DFT-LDA run on cubic TaPtAl (F-43m) finished: Poisson's ratio νH in the Hill approximation = 0.309, longitudinal sound speed in the polycrystalline material = 4.972 km s⁻¹, transverse wave speed cT in a polycrystalline solid = 2.615 km s⁻¹, Debye temperature from elastic wave velocities = 334.0 K
r2SCAN + spin-orbit coupling run on trigonal CdZn3O4 (P3m1) (remark: The undoped crystal's own electrons and holes change the coefficient by 10 μV/K or more up to 10¹⁸ per cm³ at 600 K and up to 10¹⁹ at 900 K, and the second set's often at heavier doping and lower temperature too. Those values, of which some even have their sign reversed, hang on the gap, and on giving electrons and holes the same relaxation time. r2SCAN usually makes a gap too narrow. HSE06 gives these bands a gap of 1.70 eV) finished: intrinsic Seebeck coefficient along the a axis at 600 K = -380 μV K⁻¹, intrinsic Seebeck coefficient along the a axis at 900 K = -252 μV K⁻¹, Seebeck tensor component Scc at 600 K without doping = -487 μV K⁻¹, Seebeck tensor component Scc at 900 K without doping = -335 μV K⁻¹
PET-MAD-S 1.6 (machine-learned potential) run on rock-salt hafnium(III) nitride (Fm-3m), -2.4% uniaxial strain along [111] finished: energy difference ΔE with respect to the unstrained lattice = 5.302 meV per atom, σ_uniaxial (tensile > 0) = -5.903 GPa
MACE-MPA-0 (machine-learned potential) run on tetragonal Na2CdSiSe4 (I-42m) finished: incompressibility = 26 GPa
r2SCAN+U+rVV10 run on Rb2PbNiBr6 (Fm-3m) finished: E_above_hull = 58 meV per atom, density ρ = 4.64 g/cm3, formation enthalpy with spin-orbit coupling = -1.249 eV atom⁻¹
r²SCAN run on W2CuAl5 (P4/mmm) finished: Im ε_inter at ħω = 3 eV = 26, Im ε_inter at ħω = 5 eV = 18
HSE run on VO(AsO4) (P4/n) finished: calculated band-gap energy = 3.66 eV
r2SCAN+rVV10 run on α-krypton(II) fluoride finished: mean Kr Bader volume = 23.5 Å³, mean F Bader volume = 14.6 Å³
r2SCAN+rVV10 run on SbO(PO4) (C2/c), (100) surface finished: surface formation energy = 1.33 J m-2
r2SCAN+rVV10 run on monoclinic RaCaCl4 (P2/c) finished: mean Ra Bader volume = 30.2 Å³, mean Ca Bader volume = 13.7 Å³, mean Cl Bader volume = 34.9 Å³
GGA-PBEsol run on tetragonal TaTi3C2N2 (I4/mmm) finished: lowest ω_opt(Γ) (< 0 if imaginary) = 157.1 cm⁻¹, phonon-limited basal-plane resistivity at 300 K = 17.53 μΩ-cm, phonon-induced electrical resistivity in the c direction at 300 K = 17.36 μΩ-cm, e-ph coupling constant = 0.587, electron mean free path (EMFP) at 300 K = 5.199 nm
r²SCAN run on tetragonal Ba2CuGe2O7 (P-421m) finished: average Ba Bader charge = 1.65 e, average Cu Bader charge = 1.21 e, average Ge Bader charge = 2.40 e, average O Bader charge = -1.33 e
r2SCAN+rVV10 with HSE06 band edges run on stannite Ag2CdSnS4, strontium at the silver position, in the growth that favours it most finished: formation energy with the Fermi level at midgap = 1.09 eV
r²SCAN run on KZn4Sb3O12 (R3) finished: phonon cutoff frequency = 732 cm⁻¹, highest LO phonon frequency at Γ = 723 cm⁻¹, phonon band center = 357 cm⁻¹, first-moment Debye temperature = 684 K, largest phonon band gap = 20 cm⁻¹, zero-point energy (ZPE) = 66.3 meV per atom
r2SCAN+U run on triclinic Cr2SnV3(PO4)6 (P1) finished: density ρ = 3.57 g/cm3
r2SCAN+U run on CaLaTiO4 (Aem2) finished: average Ca Bader charge = 1.58 e, average La Bader charge = 2.07 e, average Ti Bader charge = 2.03 e, average O Bader charge = -1.42 e